{"compound": "IrSc3B7", "space_group": "Cmcm, orthorhombic", "method": "DFT (r2SCAN)", "colour CIELAB (L*)": 72, "colour CIELAB (a*)": -3, "colour CIELAB (b*)": 2, "colour CIELAB (C*)": 4}
{"compound": "CaNi5Zn7", "space_group": "Imm2", "method": "DFT (r2SCAN)", "colour CIELAB (L*)": 81, "colour CIELAB (a*)": 2, "colour CIELAB (b*)": 5, "colour CIELAB (C*)": 5}
{"compound": "Ga6Ni3Y2", "space_group": "P-62m, hexagonal", "method": "DFT (r2SCAN)", "reflectance (450 nm) [%]": 48, "reflectance (550 nm) [%]": 44, "reflectance (633 nm) [%]": 55, "reflectance (650 nm) [%]": 56}
{"compound": "Al3Co20B6", "space_group": "Fm-3m, cubic", "method": "DFT (r2SCAN)", "net magnetic moment [μB/atom]": 0.80, "measured": "saturation moment per atom 0.462 μB (tau (Cr23C6 type), per Co atom, extrapolated to 0 K and infinite field)"}
{"compound": "BiMg2O6As", "space_group": "Cmcm, orthorhombic", "method": "DFT (r2SCAN)", "remark": "has imaginary modes", "most imaginary phonon frequency [cm-1]": -59, "highest phonon frequency [cm-1]": 972, "highest longitudinal phonon frequency at gamma [cm-1]": 965}
{"compound": "CrAlS3", "space_group": "Cmc2_1, orthorhombic", "method": "r2SCAN+rVV10", "nearest neighbours (Al–S) [Å]": 2.21, "nearest neighbours (Cr–S) [Å]": 2.39}
{"compound": "Y6SeO12", "space_group": "R-3, rhombohedral", "system": "p-type transport", "method": "r2SCAN + SOC", "Seebeck coefficient at 900 K (doping 1e+18 per cm³) [μV/K]": 856, "Seebeck coefficient at 900 K (doping 1e+19 per cm³) [μV/K]": 658, "Seebeck coefficient at 900 K (doping 1e+20 per cm³) [μV/K]": 460, "Seebeck coefficient at 900 K (doping 1e+21 per cm³) [μV/K]": 261}
{"compound": "ZrTiN2", "space_group": "R-3m", "method": "r2SCAN+rVV10, from the optical spectrum", "plasma energy of the free electrons [eV]": 7.56}
{"compound": "B3 AlAs", "system": "oxygen incorporated on the arsenic sublattice (O_As)", "method": "hybrid DFT (HSE06)", "emission width at 300 K (electron capture at charge +1) [eV]": 0.42}
{"compound": "BiSiTe3", "space_group": "R-3, rhombohedral", "system": "fluorine incorporated on the tellurium sublattice (F_Te), at the chemical potential limit most favorable to the defect", "method": "r2SCAN+rVV10 with HSE06 band edges", "remark": "further charges may be stable", "formation energy with Fermi level in mid gap [eV]": 1.37}
{"compound": "MnZn4Se5", "space_group": "Cm, monoclinic", "method": "DFT (r2SCAN)", "mean Bader basin volume (Zn) [Å³]": 14.7, "mean Bader basin volume (Mn) [Å³]": 15.2, "mean Bader basin volume (Se) [Å³]": 31.6}
{"compound": "AlGa2Ca2", "space_group": "C2/m, monoclinic", "method": "DFT (r2SCAN)", "absorption of a small sphere in water (400 to 700 nm) [μm²/μm³]": 15, "absorption of a small sphere in water (700 to 1350 nm) [μm²/μm³]": 5.2}
{"compound": "Co2Hf2Si", "space_group": "Cmmm, orthorhombic", "method": "r2SCAN + SOC", "orbital moments (spins along c, Co) [μB]": 0.042, "orbital moments (spins along a, Co) [μB]": 0.050}
{"compound": "Be0.8Ca0.2O on a 4H-SiC substrate", "method": "DFT (r2SCAN)", "remark": "a learned potential made the glass", "insulator density [g/cm³]": 2.581, "insulator's optical permittivity": 2.789}
{"compound": "Al4BaO7", "space_group": "Pnma, orthorhombic", "method": "DFT (r2SCAN)", "volume [Å³/atom]": 13.6}
{"compound": "OsPbF6", "space_group": "R-3, rhombohedral", "method": "hybrid DFT (HSE06)", "net magnetic moment [μB/atom]": 0.25}
{"compound": "C10H8I4N2Pd", "space_group": "P2_1/c, monoclinic", "method": "r2SCAN+rVV10", "energy above hull [meV/atom]": 292, "cohesive energy [eV/atom]": 4.61, "density [g/cm³]": 3.00, "formation energy with spin-orbit coupling [eV/atom]": 0.022}
{"compound": "Ni24Mn3Ge5", "space_group": "R-3m, rhombohedral", "method": "DFT (r2SCAN)", "volume [Å³/atom]": 11.1}
{"compound": "IrRhLa2P2O2", "space_group": "P-4m2, tetragonal", "method": "hybrid DFT (HSE06)", "calculated band gap with spin-orbit coupling [eV]": 0.00}
{"compound": "Re3FeLa5O16", "space_group": "P-1, triclinic", "method": "r2SCAN+U", "magnetisation [T]": 0.072}
{"compound": "VPaO5 (100) surface", "space_group": "Pbcm, orthorhombic", "method": "r2SCAN+rVV10", "surface energy [J/m2]": 1.00}
{"compound": "SnSi3C2Ge2", "space_group": "P3m1", "system": "neutral Sn vacancy (site 2 of 2), 48-atom cell, from the pure elements", "method": "rev-vdW-DF2", "remark": "doubtful: it includes the strain energy of another functional's geometry", "formation energy [eV]": -0.52}
{"compound": "GaCu6Ba2Si", "space_group": "R-3m, rhombohedral", "method": "DFT (r2SCAN)", "field gradient Vzz (Si) [×10²¹ V/m²]": 1.00, "field gradient's asymmetry (Si)": 0.00}
{"compound": "B2CS", "space_group": "I-42d, tetragonal", "method": "MS2", "remark": "doubtful: it includes the strain energy of another functional's geometry", "formation energy [eV/atom]": -0.26}